wurtzite CdS (P6$_{3}$mc, no. 186), interstitial sulfur; HSE06; (+1/+2) charge transition level above the VBM 0.42 eV; (+1/+2) charge transition level below the CBM 1.81 eV; (0/+1) charge transition level above the VBM 0.64 eV; donor ionization energy (0/+1) 1.59 eV
CaH$_{2}$P$_{2}$O$_{7}$ (C2/c, no. 15), carbon on the oxygen site, site 4e at 0 0.53 0.25; HSE06 (remark: further charges may be stable); (+2/+4) charge transition level above the VBM 1.69 eV; (+2/+4) charge transition level below the CBM 6.01 eV; (0/+2) charge transition level above the VBM 3.07 eV; (0/+2) charge transition level below the CBM 4.63 eV; acceptor ionization energy (−1/0) 3.24 eV; (−1/0) charge transition level below the CBM 4.46 eV
Ga5As3S3 (Pmm2), S vacancy, site 1b at 0 0.5 0.8; DD-RSH-CAM; acceptor ionization energy (−1/0) 1.82 eV; (−1/0) charge transition level below the CBM 0.15 eV
tetragonal Pb$_{3}$O$_{4}$, hydrogen interstitial; HSE06; (−1/+1) charge transition level above the VBM 1.72 eV; (−1/+1) charge transition level below the CBM 0.38 eV
Ba2ZrTiO6 (Fm-3m), Ti on Zr's site; HSE06; (0/+2) charge transition level above the VBM 1.01 eV; (0/+2) charge transition level below the CBM 2.86 eV; acceptor ionization energy (−1/0) 3.67 eV; (−1/0) charge transition level below the CBM 0.20 eV
Ba$_{2}$BiInS$_{5}$ (Cmc2$_{1}$, no. 36), potassium on the barium site, site 4a at 0 0.13 0.37; r2SCAN+rVV10 with HSE06 band edges (remark: further charges may be stable); (−1/+1) charge transition level above the VBM 0.25 eV; (−1/+1) charge transition level below the CBM 2.02 eV
amorphous La$_{40}$O$_{60}$ (at.%), phosphorus on the oxygen site, mean over sites; r²SCAN (remark: the same calculation in HSE06 failed its lab check; a learned potential made the glass); (0/+1) charge transition level above the VBM 2.36 eV; acceptor ionization energy (−1/0) 1.58 eV; (−1/+1) charge transition level above the VBM 1.97 eV
GeSi$_{3}$O$_{8}$ (P3$_{2}$21, no. 154), holmium on the germanium site; HSE06 (remark: 4f levels left out); (+2/+3) charge transition level above the VBM 0.96 eV; (+2/+3) charge transition level below the CBM 6.01 eV
CaCdSn$_{2}$Se$_{4}$ (P2/m, no. 10), hydrogen interstitial; HSE06; (0/+1) charge transition level above the VBM 0.27 eV; donor ionization energy (0/+1) 0.00 eV
HfZrO$_{4}$ (Pc, no. 7), complex of tungsten on the hafnium site and strontium on the hafnium site, an ordered alloy; HSE06 (remark: some electrons of Sr_Hf–W_Hf(-5) may be the host's own; Sr_Hf–W_Hf(-5) may not be converged); (−5/−3) charge transition level above the VBM 5.18 eV; (−5/−3) charge transition level below the CBM 0.41 eV
amorphous Si$_{40}$N$_{40}$O$_{20}$ (at.%), cadmium on the silicon site, mean over sites; HSE06 (remark: this method failed its lab check in oxides; a learned potential made the glass; the carrier often lies away from the defect); (−2/0) charge transition level above the VBM 1.65 eV; (−2/0) charge transition level below the CBM 3.03 eV
ZnAl10O16 (R3m), Al vacancy, site 3a at 0 0 0.62; HSE06; (−3/−2) charge transition level above the VBM 1.70 eV; (−3/−2) charge transition level below the CBM 4.71 eV